Simulation summary

- W-Ir-Pt compound WIrPt in Imm2, orthorhombic: r²SCAN electronic density of states at the Fermi level N(EF) 0.52 per eV per atom